DFT results

NO2PbTa (Imma); PBEsol; unit cell volume (20 atoms): 265.8 Å³